DFT results

## Ir5RuNb2 [Pbam, #55]
DFT-r2SCAN results
field gradient Vzz (Nb): -0.35 ×10²¹ V/m²
field gradient's asymmetry (Nb): 0.20
quadrupole coupling size (Nb): 2.74 MHz
highest NQR line (Nb): 0.455 MHz
field gradient's asymmetry (Ru): 0.07